DFT results

| formula | space group | case | theory | result |
|---|---|---|---|---|
| Ge<sub>3</sub>O<sub>4</sub> | Pbam | 300 K | r²SCAN | v<sub>median</sub> of heat carriers along the axis of largest κ 2.8 km/s; median relaxation time τ of the heat carriers in the direction of maximum thermal conductivity 9.5 ps |
| SrCo<sub>2</sub>O<sub>4</sub> | P2<sub>1</sub>/m | 300 K | r2SCAN+U | median speed of the phonons responsible for heat conduction along the hardest heat-flow direction 2.5 km/s; median relaxation time τ of the heat carriers in the most thermally resistive direction 29 ps |
| YSb<sub>3</sub>S<sub>6</sub> | P2<sub>1</sub>/m | 300 K | r2SCAN+rVV10 | v<sub>median</sub> of heat carriers along the axis of largest κ 1.8 km/s; median relaxation time τ of the heat carriers in the direction of maximum thermal conductivity 6.3 ps |
| Cr(SO<sub>4</sub>)F | C2/c | 600 K | r2SCAN+U | median speed of the phonons responsible for heat conduction along the hardest heat-flow direction 1.8 km/s; median relaxation time τ of the heat carriers in the most thermally resistive direction 1.3 ps |
| Nd2O2Te | I4/mmm | at 600 K | r²SCAN | v<sub>median</sub> of heat carriers along the axis of largest κ 1.9 km/s; median relaxation time τ of the heat carriers in the direction of maximum thermal conductivity 2.6 ps |
| CuFeAsO<sub>6</sub> | C2/c | 300 K | r2SCAN+U | median speed of the phonons responsible for heat conduction along the hardest heat-flow direction 2.0 km/s; median relaxation time τ of the heat carriers in the most thermally resistive direction 10 ps |
| ErCl3 | C2/m | at 300 K | r2SCAN+rVV10 | v<sub>median</sub> of heat carriers along the axis of largest κ 1.3 km/s; median relaxation time τ of the heat carriers in the direction of maximum thermal conductivity 8.0 ps |
| NbO(PO<sub>4</sub>) | Pna2<sub>1</sub> | 300 K | r²SCAN | median group velocity of heat-carrying phonons 2.4 km/s |